Computed values

Calculations on AgH3N3C3O3Cl [R3m] with OFR2 yield a volume of 12.8 Å³ per atom.